Formula & Space group & Functional & Result \\
\hline
Mg$_{2}$ScSbO$_{6}$ & R3 & r2SCAN & volume of the unit cell (hexagonal axes, 30 atoms) 331.5 Å³; volume per atom 11.05 Å³ \\
Ba$_{2}$ZnV$_{2}$O$_{8}$ & P2$_{1}$/c & PBE0 & unit cell volume (Z = 4) 797.2 Å³ \\
RuCoGaGe & F$\bar{4}$3m & AM05 & volume of the unit cell (16 atoms) 201.3 Å³; volume per atom 12.58 Å³ \\
Na$_{4}$IrO$_{4}$ & C2/m & PBEsol & cell volume V (18 atoms) 256.2 Å³ \\
iron monosilicide (FeSi) & P6/mmm & SevenNet-l3i5 (machine-learned potential) & unit-cell volume (Z = 3) 79.27 Å³; volume per atom 13.21 Å³ \\
lanthanum triiodide (LaI$_{3}$) & R$\bar{3}$ & LDA & unit-cell volume (hexagonal axes, Z = 6) 1073 Å³; volume per atom 44.71 Å³ \\
SnO2 & Fd-3m & PBEsol & unit cell volume 716.9 Å³; number of atoms in the cell 48 \\
TaW$_{2}$CN$_{2}$ & P3m1 & PBE & cell volume (6 atoms) 63.99 Å³ \\
thortveitite-type calcium pyroarsenate & C2/m & HSE06 & volume of the conventional unit cell 318.8 Å³; number of atoms in the cell 22 \\
Gd$_{4}$Mg$_{3}$Co$_{2}$ & P2/m & r2SCAN & volume of the conventional unit cell (Z = 1) 222.8 Å³ \\
SiAs2Te4 & R-3m & r²SCAN+D4 & cell volume V (hexagonal axes) 564.9 Å³; number of atoms in the cell 21; volume per atom 26.90 Å³ \\
silicon diselenide (SiSe$_{2}$) & P$\bar{3}$m1 & vdW-DF-C09 & cell volume V 64.04 Å³; number of formula units Z 1 \\
Cs$_{2}$KCrO$_{3}$ & P2$_{1}$3 & PBE+U & volume of the conventional unit cell 741.2 Å³; number of atoms in the cell 28 \\
Hf$_{3}$NbC$_{4}$ & Pm$\bar{3}$m & LAK & unit cell volume (8 atoms) 98.97 Å³ \\
Sb$_{4}$Se$_{3}$ & R$\bar{3}$m & r²SCAN+D3(BJ) & cell volume (hexagonal axes) 1190 Å³; number of formula units Z 6 \\
BeIBr & Pmc2$_{1}$ & rev-vdW-DF2 & unit cell volume 166.1 Å³; number of atoms in the cell 6 \\
mercury oxide (HgO) & P3$_{2}$21 & PBE+D3(BJ) & cell volume (Z = 3) 102.7 Å³; volume per atom 17.11 Å³ \\
iridium hexafluoride (IrF$_{6}$) & Im$\bar{3}$m & PBE & conventional cell volume 313.6 Å³; number of formula units Z 2 \\
Ag$_{5}$Au$_{3}$CuSn$_{2}$ & Cm & PET-OMat-S (machine-learned potential) & volume of the conventional unit cell 427.1 Å³; number of atoms in the cell 22 \\
BaLa$_{2}$Pt$_{3}$Sn$_{3}$ & R32 & HSE06 & unit cell volume (hexagonal axes, 27 atoms) 706.7 Å³ \\
Ag$_{2}$InGaTe$_{4}$ & Aem2 & SevenNet-l3i5 (machine-learned potential) & volume of the unit cell 1074 Å³; number of formula units Z 4 \\
HfFe4Pd & F-43m & r2SCAN & volume of the conventional unit cell (Z = 4) 328.1 Å³; volume per atom 13.67 Å³ \\
AlNi & R$\bar{3}$m & MACE-MPA-0 (machine-learned potential) & unit cell volume (hexagonal axes, Z = 3) 74.73 Å³ \\
KNa2Au3SbAs & R3m & PBEsol & conventional cell volume (hexagonal axes, 24 atoms) 588.3 Å³ \\